At the r2SCAN level, tetragonal Au3 Mg2 Sn1 (No. 123) shows a reflectivity for light of wavelength 450 nm of 78 %, a reflectivity for light of wavelength 550 nm of 78 %, a reflectivity for light of wavelength 633 nm of 82 % and a reflectivity for light of wavelength 650 nm of 82 %.